Computed values

compound & symmetry & method & wavenumber of the lowest-lying optical phonon at the Brillouin zone centre (negative if imaginary) [1/cm] & coefficient of linear expansion at 300 K averaged over the three principal axes [ppm/K] & overall Grueneisen parameter (T = 300 K) & isobaric heat capacity at 300 K [J/(mol K)] & 298.15 K entropy [J/(mol K)] \\
\hline
GaAlSe3 & R32 & DFT (r2SCAN) & 72.46 & 11.98 & 1.543 & 119.10 & 166.30 \\
Sc6Sn2C & Fm-3m & DFT (r2SCAN) & 106.7 & 10.16 & 1.318 & 212.49 & 275.31 \\